Within r2SCAN + SOC, CB electrons in NaPd3Si2 (Imm2) (remark: The undoped crystal's own electrons and holes change the coefficient by 10 μV/K or more up to 10²¹ per cm³ at 300 K, up to 10²¹ at 600 K and up to 10²¹ at 900 K, and the second set's often at heavier doping and lower temperature too. Those values hang on the overlap, and on giving electrons and holes the same relaxation time. HSE06 gives these bands no gap) is found to have a Seebeck coefficient at 300 K (doping 1e+18 per cm³) of -9 μV/K, a Seebeck coefficient at 300 K (doping 1e+19 per cm³) of -9 μV/K, a Seebeck coefficient at 300 K (doping 1e+20 per cm³) of -9 μV/K and a Seebeck coefficient at 300 K (doping 1e+21 per cm³) of -6 μV/K.
Within r2SCAN + SOC, CB electrons in AlCuMg14O16 (Pmmm) is found to have a Seebeck coefficient at 300 K (doping 1e+18 per cm³) of -369 μV/K, a Seebeck coefficient at 300 K (doping 1e+19 per cm³) of -182 μV/K and a Seebeck coefficient at 300 K (doping 1e+20 per cm³) of -53 μV/K.
Hole transport in sodium hexanitroiridate(III) (R-3m) was studied in r2SCAN + SOC, where its Seebeck coefficient at 300 K (doping 1e+18 per cm³) equals 716 μV/K, its Seebeck coefficient at 300 K (doping 1e+19 per cm³) equals 519 μV/K, its Seebeck coefficient at 300 K (doping 1e+20 per cm³) equals 325 μV/K and its Seebeck coefficient at 300 K (doping 1e+21 per cm³) equals 145 μV/K.
Within r2SCAN + SOC, holes in Pb3O4 (P42/mbc) is found to have a Seebeck coefficient at 300 K (doping 1e+18 per cm³) of 646 μV/K, a Seebeck coefficient at 300 K (doping 1e+19 per cm³) of 449 μV/K, a Seebeck coefficient at 300 K (doping 1e+20 per cm³) of 258 μV/K and a Seebeck coefficient at 300 K (doping 1e+21 per cm³) of 96 μV/K.